r2SCAN0 gives hexagonal indium gallium phosphide (InGa2P3) (space group P63mc) a calculated band gap of 2.6 eV.

r²SCAN gives tetragonal Hf2Ir4InSn intermetallic (space group P4/mmm) an energy of formation of -0.7 eV per atom.

HSE predicts that Pt2Mo-type VNi2 (space group Immm) has a lowest optical phonon at the zone centre (negative if imaginary) of 183.6 cm⁻¹.

r²SCAN gives the (10-11) surface plane of rhombohedral cobalt gallium germanide (Co4GaGe3) (space group R3) (top layer Co, then Ge) a mean surface energy of 1.41 J/m² and a mean tensile surface stress averaged over directions of 3.3 N/m.

r²SCAN predicts that tetragonal lanthanum yttrium palladium germanide (La2YPd4Ge3) (space group P-4m2) has a Young's modulus of 58.2 GPa, a Poisson ratio of 0.40, a density of 8.03 g/cm³, a hydrostatic bulk modulus of 98.5 GPa, a longitudinal sound speed of 3.97 km/s and a transverse sound speed of 1.61 km/s.

r²SCAN gives CuPtPSe2 (space group Cmc21) an absorption of a small sphere in water (400 to 700 nm) of 12 μm²/μm³ and an absorption of a small sphere in water (700 to 1350 nm) of 3.2 μm²/μm³.

r2SCAN+rVV10 gives rhombohedral PbPoSeSn (space group R3m) a volume of 32 Å³ per atom.

HSE gives monoclinic S8Si3Zr (space group P21/c) a calculated band gap of 1.6 eV.

r²SCAN gives tetragonal LaIr4Sn6 intermetallic (space group I-42m) (remark: metallic, and in good metals electrons carry most of the heat) a bulk over shear modulus of 2.20, a longitudinal sound speed of 4.37 km/s, a transverse sound speed of 2.33 km/s, a mean sound speed of 2.60 km/s, a Debye temperature of 277 K and a minimum lattice thermal conductivity of 0.64 W/(m K).

HSE03 predicts that trigonal Se5Te3VZr3 (space group P3m1) has a net moment of 0.1 μB per atom.

r2SCAN and HSE06 gives monoclinic PuH2CP2O6 (space group C2/m) a highest polar longitudinal frequency of 3083 cm-1.

r²SCAN predicts that monoclinic CaAgAu intermetallic (space group C2/m) has a resistivity times mean free path along worst axis of 23.2 ×10⁻¹⁶ Ω m².

r²SCAN predicts that hexagonal K3O7Si2Tm (space group P63/mcm) (remark: 4f levels left out) has a calculated band gap of 4.3 eV.

r2SCAN+rVV10 gives rhombohedral AsBr6KNa2 (space group R3) a hole mass (in the ab plane) of 14 m_e and a hole mass (along c) of 22 m_e.

r²SCAN predicts that tetragonal Ca4YAu5 intermetallic (space group P4/mmm) has a calculated band gap of 0.0 eV.

r2SCAN+U+rVV10 gives monoclinic lithium manganese bromide (Li2Mn2Br7) (space group C2/m) an energy above hull of 119 meV/atom and a density of 3.52 g/cm³.

PET-MAD-S 1.6 (machine-learned potential) predicts that orthorhombic titanium gallium nitride (Ti2Ga3N5) (space group Imm2) has a shear modulus (Hill average) of 88.70 GPa, a Young's modulus (Hill average) of 229.2 GPa, a Poisson's ratio (Hill average) of 0.292, a longitudinal speed of sound in a polycrystal of 7.544 km/s, a transverse speed of sound in a polycrystal of 4.089 km/s and an elastic Debye temperature of 597.8 K.

rSCAN predicts that cubic niobium antimonide (NbSb) (space group P213) has a volume of 20 Å³ per atom.

r²SCAN predicts that Ba2Sc2O5 (space group Ima2) (at 600 K) has a frequency below which heat is carried (50%) of 46 cm-1 and a frequency below which heat is carried (90%) of 362 cm-1.

r2SCAN+rVV10 predicts that monolayer ZrS2 on Re(0001) has a unrelaxed work of separation of 1.68 J/m², a spacing of 2.16 Å and a work function of the contact of 4.98 eV.

HSE gives LaHfSiB3O10 (space group Pc) an energy of formation of -3.0 eV per atom.

r2SCAN+rVV10 shifted to the HSE06 gap predicts that monoclinic calcium dysprosium arsenide (Ca3DyAs3) (space group Cc) (remark: 4f levels left out) has a calculated onset above band gap of 0.25 eV, an onset of direct absorption at 10 per μm of 2.07 eV, a direct absorption at 589 nm of 12 per μm and an efficiency of an ideal solar cell 0.5 μm thick by direct absorption of 23.9 %.

r2SCAN+rVV10 predicts that C6H12N6O10Zn (space group P-1) has an elastic constant (C11) of 28.4 GPa, an elastic constant (C12) of 14.9 GPa, an elastic constant (C13) of 24.7 GPa, an elastic constant (C22) of 35.7 GPa, an elastic constant (C23) of 21.6 GPa and an elastic constant (C33) of 88.3 GPa.

r2SCAN with spin–orbit coupling gives orthorhombic barium yttrium copper sulfide (BaYCuS3) (space group Cmcm) a undoped Seebeck coefficient with scattering by density of states (900 K) of -756 μV/K.

r²SCAN gives cubic CrZn7 intermetallic (space group Fm-3m) an electrons per atom (filled shells, Cr 3d) of 5.5, a band centre from the Fermi level (filled shells, Cr 3d) of -1.97 eV, an electrons per atom (filled shells, Zn 3d) of 10 and a band centre from the Fermi level (filled shells, Zn 3d) of -7.84 eV.

r²SCAN predicts that RhAg2Zn3 (space group Cmmm) has an interband ε2 (3 eV) of 10 and an interband ε2 (5 eV) of 5.9.

r²SCAN gives monoclinic copper scandium tin sulfide (CuScSnS3) (space group P21/m) a shear modulus of 26.9 GPa, a Young's modulus of 68.3 GPa, a Poisson ratio of 0.27, a density of 4.46 g/cm³, a hydrostatic bulk modulus of 49.0 GPa and a universal anisotropy index of 1.5.

r²SCAN predicts that LaAgAs2 (space group Pbcm) has a volume of 23 Å³ per atom.

HSE06 with spin–orbit coupling gives holes in Mg2NF (space group I41/amd) a Seebeck coefficient at 900 K (doping 1e+18 per cm³) of 800 μV/K, a Seebeck coefficient at 900 K (doping 1e+19 per cm³) of 601 μV/K, a Seebeck coefficient at 900 K (doping 1e+20 per cm³) of 403 μV/K and a Seebeck coefficient at 900 K (doping 1e+21 per cm³) of 205 μV/K.

r2SCAN+rVV10 gives melt-quenched amorphous 49.4SiO2·30.1CaO·11.4B2O3·9Al2O3 (remark: a learned potential made the glass) a density of 2.57 g/cm³.

GGA-PBEsol gives a Pt_Ga center in CGaNb2 MAX phase (1 of 8 replaced) (remark: doubtful) a substitution energy of 0.2 eV.

r2SCAN with spin–orbit coupling gives rhombohedral yttrium silver selenide (YAg3Se3) (space group R-3) (remark: The undoped crystal's own electrons and holes change the coefficient by 10 μV/K or more up to 10¹⁸ per cm³ at 900 K, and the second set's often at heavier doping and lower temperature too. Those values hang on the gap, and on giving electrons and holes the same relaxation time. r2SCAN usually makes a gap too narrow. HSE06 gives these bands a gap of 1.49 eV) a undoped conductivity over relaxation time (600 K) of 0.00018 ×10¹⁸ per Ω m s and a undoped conductivity over relaxation time (900 K) of 0.010 ×10¹⁸ per Ω m s.